First-principles data

We ran PET-MAD-S 1.6 (machine-learned potential) on SnInAg (space group C2/m) and found that its unit cell volume is 296.2 Å³ and its number of atoms in the cell is 12. When PtC4O2N2H10Cl2 (space group P-1) is calculated with r²SCAN+rVV10, the unit cell volume (21 atoms) is 211.5 Å³. When NiCs2Cl6 (space group Fm-3m) is calculated with r²SCAN+rVV10, the unit cell volume (Z = 4) is 1013 Å³. We ran PET-OMat-S (machine-learned potential) on MgS (space group R3m) and found that its unit cell volume (hexagonal axes, Z = 9) is 415.6 Å³.